First-principles data

Crystal & Space group & Method & Mean frequency of the polar vibrations [cm⁻¹] \\
\hline
triclinic NaFe$_2$Mo$_3$O$_{12}$ & P$\bar{1}$ & derived from displacements and Berry phases for the dielectric response (r2SCAN+U) & 120 \\